Calculated properties

[r²SCAN+U] Li2NiGeO4 (Imma): volumetric mass density = 5.03 g/cm³, E_compound − E_competing phases = 40 meV per atom
[r²SCAN+U+rVV10] FrKMnCl4 (P21/m): Weiss temperature = -3.3 K
[r²SCAN] WCr4Pt (F-43m): CIELAB lightness = 84, redness (a*) = 0.00, b* value = 1, CIELAB chroma C* = 1
[r²SCAN] MgV4Rh5 (P4/mmm): density of states at the Fermi energy = 0.77 per eV per atom
[r²SCAN] La2RhPt3Sb4 (P-4m2): plasma energy = 3.50 eV, rms Fermi velocity ⟨v_F²⟩^(1/2) = 5.30 ×10⁵ m/s, ρ_0λ product = 22.8 ×10⁻¹⁶ Ω m², smallest principal plasma frequency = 2.67 eV, maximum plasma energy ħω_p = 3.85 eV, resistivity × MFP along the best axis = 18.6 ×10⁻¹⁶ Ω m²
[r²SCAN+rVV10] HfPoSe4 (P2/m): electron effective mass m* = 0.39 m0
[r²SCAN] FeCoGe4 (Cmmm), (110) surface, ending in half a plane of Co over Ge: outward shift δz of outer Co atoms with respect to mid-slab = -0.17 angstrom
[r²SCAN] MnNiRhGe (I-4m2): number of 3d electrons per manganese atom in filled states = 5.6, E_F-referenced center of mass of the occupied Mn 3d partial DOS = -2.98 eV, number of 3d electrons per nickel atom in filled states = 8.9, E_F-referenced center of mass of the occupied Ni 3d partial DOS = -2.26 eV, number of 4d electrons per rhodium atom in filled states = 8.5, E_F-referenced center of mass of the occupied Rh 4d partial DOS = -3.21 eV
[r²SCAN] La2ZrScGe2 (Immm), at a pressure of 4 GPa: lowest ω_opt(Γ) (< 0 if imaginary) = 71.17 1/cm
[PBEsol] NaLi2N9 (C2/m): ε(0) = 8.9
[LDA] SrCuGe (P63/mmc): mean density of states in a window of roughly ±0.2 eV centred on E_F = 0.803 states/eV per atom
[r²SCAN] Y2RhB6 (Pbam): mean Bader effective charge Q_B of Y = 1.73 e, mean Bader effective charge Q_B of Rh = -0.21 e, mean Bader effective charge Q_B of B = -0.54 e